- Fm-3m LaSe(100) on I4/mmm BaO2(110), fit 2: r²SCAN+rVV10 (remark: this method failed a lab check: work of separation) interfacial work of separation 3.48 J/m^2
- MgTe (R-3m), +1% uniaxial strain along [11-20]: PET-OMat-S+D3(BJ) (machine-learned potential) softest optical mode frequency at q = 0 (negative if unstable) 60.45 cm⁻¹
- monoclinic MnTl2Sb2Se6 (C2/m): r²SCAN+rVV10 N(EF) 0.44 per eV per atom
- wurtzite ZnO (P6_3mc), substitutional Co on the Zn site (Co(Zn)): r²SCAN with HSE06 band edges (remark: further charges may be stable) unpaired-electron count n_unp at a net charge of +1 4, unpaired-electron count n_unp at a net charge of 0 3
- RbCuMnBr6 (C2): r²SCAN with spin–orbit coupling spin magnetization 0.20 T
- cubic RuMnHf2 (Fm-3m), 99Ru Mössbauer spectrum: r²SCAN asymmetry parameter η of the Ru EFG tensor 0.00
- monoclinic ordered GeTe0.2Se0.8 (C2/m): r²SCAN average QTAIM charge of Ge 0.66 e, average QTAIM charge of Te -0.44 e, average QTAIM charge of Se -0.71 e
- trigonal Ti3MgLa2Ba2O12 (P-3): r²SCAN Eg (r2SCAN, no SOC) 2.43 eV
- CaCu3Ni4O12 (Im-3): r²SCAN bulk modulus K 220 GPa
- trigonal IrRbS2 (P-3m1): evGW0@PBEsol computed Eg^dir 2.219 eV
- tetragonal TaScP2 (P4/mmm), using the ScZrP2 cell parameters: HSE electronic density of states near the Fermi level (within about 0.2 eV) 0.409 states/eV per atom, average vF 8.418 10⁵ m/s
- Cu2FeSnS4 (I-42m): r²SCAN Cu-projected ⟨ωph⟩ 116 cm⁻¹, Fe-projected ⟨ωph⟩ 175 cm⁻¹, Sn-projected ⟨ωph⟩ 137 cm⁻¹, S-projected ⟨ωph⟩ 262 cm⁻¹
- tetragonal Pd9Nb2Y (I4/mmm): r²SCAN elastic tensor component C11 245 GPa, elastic tensor component C12 152 GPa, elastic tensor component C13 139 GPa, elastic tensor component C33 250 GPa, elastic tensor component C44 89.3 GPa, elastic tensor component C66 108 GPa
- tetragonal iridium oxide (110)/tetragonal Mg2NF (001) interface: r²SCAN+rVV10 with HSE06 band edges (remark: this method failed a lab check: a barrier's change between two metals on one substrate) Schottky barrier height for electrons 2.74 eV, Schottky barrier height for holes 0.937 eV
- tetragonal Y2SiSe (I4_1/amd): r²SCAN average Bader volume of Y 16.1 Å^3, average Bader volume of Si 34.8 Å^3, average Bader volume of Se 31.9 Å^3
- Y2ZrNiCu2Al3 (Amm2): r²SCAN Cu quadrupolar coupling constant CQ (absolute value) 13.2 MHz, highest-frequency Cu NQR line 6.67 MHz